DFT results

Crystal; Symmetry; System; Method; Remark; Result
MnCoPtNi; Pmmm, No. 47; (001) in-plane biaxial strain of -1.5%; r2SCAN+SOC; -; "density of states N(E) averaged over approximately EF ± 0.2 eV 0.546 states/eV per atom; largest on-site spin moment 3.765 Bohr magnetons; maximum absolute local orbital moment 0.067 Bohr magnetons"
BaAl2O4; P6322; O vacancy, site 2c at 1/3 2/3 0.25; DD-RSH-CAM; "further charges may be stable; The perfect crystal gains by a distortion that a defect or a carrier set off in another calculation, so it is probably unstable at 0 K, and these numbers are for the undistorted form"; "charge-state transition level (+/2+) referenced to the VBM 4.32 eV; charge-state transition level (+/2+) under the CBM 3.49 eV; charge-state transition level (0/+) referenced to the VBM 4.76 eV; donor ionization energy (0/+) 3.05 eV"
tetragonal CuAlSe₂(103)/tetragonal AgAlS₂(103) heterojunction, lattice match 2; -; -; r2SCAN+rVV10 with dielectric-dependent hybrid r2SCAN band edges; not checked against measurements; "barrier height for holes going from CuAlSe₂ to AgAlS₂ 1.30 eV; barrier height for electrons going from AgAlS₂ to CuAlSe₂ 0.06 eV"
Zn₀.₅Mg₀.₅Se/Ge heterostructure on Ge(110); -; -; HSE06+SOC; -; "barrier height for holes going from Zn₀.₅Mg₀.₅Se to Ge -1.933 eV; calculated band gap Eg of Zn₀.₅Mg₀.₅Se 2.866 eV; calculated band gap Eg of Ge 0.716 eV"